crystal, space group, functional, magnetic moment [μB per atom]
vanadium(IV) selenide (VSe2), P21/m, r2SCAN+rVV10, 0.36
HfTi2Nb6WSe16, P-6m2, r2SCAN+rVV10, 0.00
Cl6MoTl2, I4/mmm, r2SCAN+U+rVV10, 0.00
CuLiO2Sr, P4122, DFT-r2SCAN, 0.00
Ag2InAlSe4, I-4, DFT-r2SCAN, 0.00
S23Sn12Te, R3, HSE06+D3, 0.00
ScNb2MoC3H, R3m, DFT-PBEsol, 0.00
ideal beta-cristobalite silicon dioxide, -, DFT-r2SCAN, 0.00
ordered GaAs0.875P0.125, F-43m, DFT-HSE06, 0.00
AtCd26NaSe26, F-43m, DFT-HSE06, 0.00
Fr3TiF6, Immm, r2SCAN+U, 0.10
As6Ca3Ce2U, C2/m, r2SCAN+rVV10, 0.00
YGeTaO6, P312, DFT-r2SCAN, 0.00
Al2Au2Eu, P4/nmm, DFT-r2SCAN, 0.00
CoHf5Sn3, P63/mcm, DFT-r2SCAN, 0.08
KTe10Zr5, P-1, r2SCAN+rVV10, 0.00
Cl12MnY7, R-3, r2SCAN+rVV10, 0.00
Cd4S6Si, Cc, r2SCAN+rVV10, 0.00
LiMnP2S6, C2/c, r2SCAN+rVV10, 0.00
Y4BiMgSe4, I4/m, r2SCAN+rVV10, 0.00
Co6GaMn5, Immm, DFT-r2SCAN, 1.67
Co2Ni4Zn, C2/m, DFT-r2SCAN, 0.83
Ca2CuSnGeAs, R3m, DFT-r2SCAN, 0.00
FeNb6Pd, I4/mmm, DFT-r2SCAN, 0.00